Simulation summary

Within RPBE, the MgZrGa₂(111) surface in P4/mmm is found to have a N adsorption energy (RPBE) of -0.82 eV. the low-temperature Mn₄Al₁₁(001) surface was studied in RPBE, where its N adsorption energy (RPBE) equals -0.97 eV.